Simulation summary

1. CdZnTeSe (R3m, no. 160): DFT-r2SCAN NLO coefficient d$_{powder}$ 40.2 pm/V, largest nonlinear optical coefficient d with fundamental and second harmonic polarised in the same direction 57.7 pm/V, Miller's rule coefficient Δ 0.175 pm/V
2. Ba2SiSe5 (Cm): DFT-r2SCAN NLO coefficient d$_{powder}$ 24.2 pm/V, largest nonlinear optical coefficient d with fundamental and second harmonic polarised in the same direction 41.8 pm/V, Miller's rule coefficient Δ 0.245 pm/V
3. CaB$_{3}$O$_{5}$(OH) (Pna2$_{1}$, no. 33): DFT-r2SCAN NLO coefficient d$_{powder}$ 0.62 pm/V, largest nonlinear optical coefficient d with fundamental and second harmonic polarised in the same direction 0.88 pm/V, Miller's rule coefficient Δ 0.130 pm/V